Calculated properties

Formula; Space group; Method; Result
C3 Ce1 Nb2; P3̄m1, no. 164; DFT-PBEsol; "unit cell volume 74.94 Å³; number of atoms in the cell 6"
Tc1 W1; P4₂/mmc, no. 131; DFT (r2SCAN); "unit cell volume (Z = 4) 122.1 Å³; volume per atom 15.26 Å³"
Co2 Ge2 Ti1 Zr1; Pmn2₁, no. 31; DFT (r2SCAN); "unit cell volume 174.1 Å³; number of formula units Z 2; volume per atom 14.50 Å³"
cadmium orthogermanate; R3̄, no. 148; DFT (r2SCAN); unit cell volume (hexagonal axes, 126 atoms) 1875 Å³